Computed values

When ScInAlN<sub>3</sub> (P3m1) is calculated with PBEsol, the unit cell volume is 64.25 Å³ and the number of formula units Z is 1.
We ran r²SCAN on SrPtCuGe<sub>2</sub> (I-4m2) and found that its unit cell volume is 192.7 Å³, its number of formula units Z is 2 and its volume per atom is 19.27 Å³.
We ran PET-OMat-S (machine-learned potential) on GaSc<sub>4</sub>N<sub>5</sub> (R-3m) and found that its unit cell volume (hexagonal axes) is 335.6 Å³ and its number of formula units Z is 3.
When Hf<sub>2</sub>SnN MAX phase is calculated with r²SCAN, the unit cell volume (Z = 2) is 132.9 Å³.
We ran vdW-DF-cx on Y<sub>2</sub>Co<sub>2</sub>Al (Immm) and found that its unit cell volume is 179.7 Å³ and its number of formula units Z is 2.
We ran PBE on SrFe2HfO6 (R3) and found that its unit cell volume (hexagonal axes) is 362.7 Å³ and its number of formula units Z is 3.
When Sr3Au3Sn8 (C2/m) is calculated with r²SCAN, the unit cell volume (28 atoms) is 750.7 Å³ and the volume per atom is 26.81 Å³.
We ran r²SCAN on BaFe<sub>2</sub>O<sub>4</sub> (Cmc2<sub>1</sub>) and found that its unit cell volume is 861.3 Å³ and its number of atoms in the cell is 56.
When Tl<sub>2</sub>PtI<sub>4</sub>Cl<sub>2</sub> (P4<sub>2</sub>/mnm) is calculated with r²SCAN+rVV10, the unit cell volume is 593.5 Å³ and the number of formula units Z is 2.
When CsLi<sub>2</sub>Sb (R-3m) is calculated with PET-MAD-S 1.6 (machine-learned potential), the unit cell volume (hexagonal axes, 12 atoms) is 388.5 Å³.
We ran PBE on marcasite-type OsP<sub>2</sub> (Pnnm) and found that its unit cell volume is 89.73 Å³ and its number of formula units Z is 2.
When Ta<sub>2</sub>Mo<sub>3</sub>W (Cmmm) is calculated with PBEsol, the unit cell volume is 192.5 Å³ and the number of formula units Z is 2.